LiCuBe6Al (#156) by r2SCAN meta-GGA -> phonon-limited resistivity at 300 K along the most conductive direction (r2SCAN, with any spin-orbit correction) 12.16 micro-ohm cm
Mg3RhCu2 (#123) by r2SCAN meta-GGA -> ρλ figure of merit along the worst transport axis 11.3 ×10⁻¹⁶ Ω m²